First-principles data

GGA-PBEsol predicts that tetragonal MnPtNi₆ intermetallic (P4/mmm, tetragonal) (remark: doubtful; another spin order may be lower) has a net moment of 6.57 μB/formula unit.
r2SCAN meta-GGA gives KSbB2O6 (Cc) a net moment of 0.00 μB/formula unit.
GGA-PBEsol gives orthorhombic scandium platinum germanide (ScPt₂Ge) (Cmcm, orthorhombic) a net moment of 0.00 μB/formula unit.
r2SCAN meta-GGA gives tetragonal VMo₄SiB₂ (I4/mcm, tetragonal) a net moment of 0.00 μB/formula unit.